1. BaPbTi2O6 [Imm2]: r²SCAN+rVV10 unit cell volume (20 atoms) 252.5 Å³
2. Zn2SeTe [Cm]: r2SCAN unit cell volume 205.2 Å³, number of formula units Z 2
3. BiReO4 [Cmcm]: r2SCAN unit cell volume 318.7 Å³, number of formula units Z 4
4. Cs2NpSnS4 [P2/m]: r²SCAN+rVV10 unit cell volume (8 atoms) 239.5 Å³
5. Sr2BiI [R-3m]: PBEsol unit cell volume (hexagonal axes, 12 atoms) 473.4 Å³
6. Lu12Sb3AsO28 [C2/m]: r²SCANh unit cell volume 1086 Å³, number of formula units Z 2
7. Cd2SeTe [P-4m2]: SevenNet-l3i5 (machine-learned potential) unit cell volume 132.2 Å³, number of formula units Z 1
8. V2Fe2Co [Cmcm]: r2SCAN unit cell volume 241.2 Å³, number of formula units Z 4